Simulation summary

| Formula | Symmetry | Method | Result |
|---|---|---|---|
| monoclinic Rb₃VO(CO₃)(O₂)₂ | Cm | DFT (r2SCAN) | electron Fröhlich coupling constant 15.0; Frohlich coupling strength for holes 24.3; ⟨ħω_LO⟩ 27 meV |
| normal spinel MgGa₂O₄ | - | DFT (r2SCAN) | electron Fröhlich coupling constant 1.34; electron-polaron binding energy E_b 113 meV; electron polaron mass 0.40 m₀; Frohlich coupling strength for holes 3.81; h⁺ polaron binding energy 332 meV; ⟨ħω_LO⟩ 82 meV |
| monoclinic BiSbTe₃ | P2₁/m | r2SCAN+rVV10 and r2SCAN | electron Fröhlich coupling constant 0.449; electron-polaron binding energy E_b 6.4 meV; electron polaron mass 0.18 m₀; ⟨ħω_LO⟩ 14 meV |
| orthorhombic Cs₂ZrO₃ | Cmcm | DFT (r2SCAN) | electron Fröhlich coupling constant 4.58; electron-polaron binding energy E_b 163 meV; electron polaron mass 3.3 m₀; ⟨ħω_LO⟩ 33 meV |